Rh₄Zn₃Sn in R3̄m, #166
functional: r2SCAN
abs. cross section per particle volume (small sphere in water, 400–700 nm): 18 μm²/μm³
abs. cross section per particle volume (small sphere in water, 700–1350 nm): 7.1 μm²/μm³

Ni₆Sb₂P in P6̄2m, #189
functional: r2SCAN
abs. cross section per particle volume (small sphere in water, 400–700 nm): 19 μm²/μm³
abs. cross section per particle volume (small sphere in water, 700–1350 nm): 5.1 μm²/μm³

La₃Au₂Al₇ in R3̄m, #166
functional: r2SCAN
abs. cross section per particle volume (small sphere in water, 400–700 nm): 12 μm²/μm³
abs. cross section per particle volume (small sphere in water, 700–1350 nm): 3.7 μm²/μm³

AcAg₂ in P6/mmm, #191
functional: r2SCAN
abs. cross section per particle volume (small sphere in water, 400–700 nm): 42 μm²/μm³
abs. cross section per particle volume (small sphere in water, 700–1350 nm): 3.1 μm²/μm³

Ti₂TaAuC in P4/mmm, #123
functional: r2SCAN
abs. cross section per particle volume (small sphere in water, 400–700 nm): 13 μm²/μm³
abs. cross section per particle volume (small sphere in water, 700–1350 nm): 4.4 μm²/μm³

LaYTeS in R3m
functional: r²SCAN+rVV10
abs. cross section per particle volume (small sphere in water, 400–700 nm): 22 μm²/μm³
abs. cross section per particle volume (small sphere in water, 700–1350 nm): 7.8 μm²/μm³

Ba₂RhPtGa in P4/nmm, #129
functional: r2SCAN
abs. cross section per particle volume (small sphere in water, 400–700 nm): 18 μm²/μm³
abs. cross section per particle volume (small sphere in water, 700–1350 nm): 8.6 μm²/μm³

YZr₃Ir₂ in Pmc2₁, #26
functional: r2SCAN
abs. cross section per particle volume (small sphere in water, 400–700 nm): 13 μm²/μm³
abs. cross section per particle volume (small sphere in water, 700–1350 nm): 5.9 μm²/μm³

Eu3InO in Pm-3m
functional: r²SCAN+rVV10
abs. cross section per particle volume (small sphere in water, 400–700 nm): 24 μm²/μm³
abs. cross section per particle volume (small sphere in water, 700–1350 nm): 9.9 μm²/μm³

SrCa₂Ag₂Ge₂ in R3̄m, #166
functional: r2SCAN
abs. cross section per particle volume (small sphere in water, 400–700 nm): 11 μm²/μm³
abs. cross section per particle volume (small sphere in water, 700–1350 nm): 2.7 μm²/μm³

Ba₆Sb₃O₂ in I4/mmm, #139
functional: r²SCAN+rVV10
abs. cross section per particle volume (small sphere in water, 400–700 nm): 7.5 μm²/μm³
abs. cross section per particle volume (small sphere in water, 700–1350 nm): 3.7 μm²/μm³

Co₂RhGa₄ in I4/mmm, #139
functional: r2SCAN
abs. cross section per particle volume (small sphere in water, 400–700 nm): 20 μm²/μm³
abs. cross section per particle volume (small sphere in water, 700–1350 nm): 6.6 μm²/μm³